Within DFT (r2SCAN), PrMgSn (Pnma) is found to have a magnitude of the Pr spin magnetic moment with spin-orbit coupling, excluding 4f moments of 0.27 Bohr magnetons and a total spin magnetization (SOC included, 4f moments excluded) of 0.69 μB per formula unit. Within r2SCAN+rVV10 with HSE06 band edges, cubic ZnS(110) on α-CaF2(110) is found to have a valence band offset ΔE_v (positive if lower in CaF2) of 3.96 eV and a conduction band offset ΔE_c (positive if lower in CaF2) of -2.13 eV. Within r2SCAN+rVV10, RbTlIn2I6 (R3) is found to have a Rb-site V_zz of 2.17 ×10²¹ V/m², a η_Q(Rb) of 0.00, a magnitude of e²qQ/h at the Rb site of 6.99 MHz, a highest Rb NQR frequency of 3.50 MHz, a Tl-site V_zz of 2.97 ×10²¹ V/m² and a η_Q(Tl) of 0.00. Interstitial H (H_i) diffusion in hcp Ru was studied in DFT (r2SCAN), where its migration energy (E_m) parallel to [0 0 1] equals 0.51 eV and its upper limit of the migration energy for three-dimensional diffusion equals 0.67 eV. Within r2SCAN+SOC, free carriers (electrons) in MgZnSnSe4 (I-4) is found to have a Seebeck coefficient α for a doping density of 1e+18/cm³ at 900 K of -474 μV/K, a Seebeck coefficient α for a doping density of 1e+19/cm³ at 900 K of -284 μV/K, a Seebeck coefficient α for a doping density of 1e+20/cm³ at 900 K of -148 μV/K and a Seebeck coefficient α for a doping density of 1e+21/cm³ at 900 K of -93 μV/K. Within DFT (r2SCAN), CaRuN3 (P2/m) is found to have an Im ε_inter at ħω = 3 eV of 7.7 and an Im ε_inter at ħω = 5 eV of 4.5. Within hybrid DFT (HSE06), AsTeCl (P3m1) is found to have a calculated direct band gap of 1.68 eV, a calculated energy gap including spin-orbit interaction of 1.44 eV and a calculated E_g^dir (with SOC) of 1.55 eV. Within r2SCAN+rVV10, La4BiSeS2 (P2/m) is found to have a volume of 29 Å³/atom. Rb2U3WO12 (C2/m) was studied in r2SCAN+U, where its Rb-site V_zz equals 0.61 ×10²¹ V/m², its η_Q(Rb) equals 0.13, its magnitude of e²qQ/h at the Rb site equals 1.98 MHz, its highest Rb NQR frequency equals 0.994 MHz, its W-site V_zz equals 3.61 ×10²¹ V/m² and its η_Q(W) equals 0.23. Within r2SCAN+rVV10, RbAgOsCl6 (P1) is found to have a number of 4p electrons per rubidium atom in filled states of 6.0, a VBM-referenced center of mass of the occupied Rb 4p partial DOS of -10.38 eV, a number of 4d electrons per silver atom in filled states of 9.9, a VBM-referenced center of mass of the occupied Ag 4d partial DOS of -2.54 eV, a number of 5d electrons per osmium atom in filled states of 6.1 and a VBM-referenced center of mass of the occupied Os 5d partial DOS of -3.62 eV. Within DFT (r2SCAN), Mg2Zn15Ga2 (R-3m) is found to have a ΔE_f of 0.0 eV atom⁻¹. P-type carriers in MgTiSiO5 (Cc) was studied in HSE06+SOC, where its maximum PF/τ at 300 K equals 18 ×10¹⁰ W/(m K² s), its maximum PF/τ at 600 K equals 24 ×10¹⁰ W/(m K² s) and its maximum PF/τ at 900 K equals 24 ×10¹⁰ W/(m K² s).